| Crystal | Space group | Functional | net spin magnetic moment including spin–orbit interaction [μB per formula unit] |
|---|---|---|---|
| Hf4C2S | R-3m, No. 166 | r2SCAN | 0.26 |
| Ti2TaSb | Ama2, No. 40 | r2SCAN | 1.64 |
| U3Si | I4/mcm | r2SCAN | 1.36 |
| Pd3Pt4In | I4/mmm, No. 139 | r2SCAN | 0.00 |
| tellurohauchecornite (BiNi9TeS8) | - | r2SCAN | 0.00 |